First-principles data

[r2SCAN with HSE06 band edges] AgBaS3Sc (Pnma, orthorhombic), S vacancy, multiplicity 4, Wyckoff letter c, fractional position 0.11, 0.25, 0.86 (remark: further charges may be stable): emission FWHM at 300 K for electron capture in charge state +2 = 0.44 eV
[SOGGA] PdPt3Te4 (C2/m, monoclinic): formation enthalpy = -0.26 eV/atom
[r²SCAN] perovskite NdO3Sc: B0 = 174 GPa
[r²SCAN] CdMg6O8Zn (P4/mmm, tetragonal), temperature: 600 K: frequency at 50% cumulative lattice thermal conductivity for 100 nm grains = 109 1/cm, frequency at 90% cumulative lattice thermal conductivity for 100 nm grains = 367 1/cm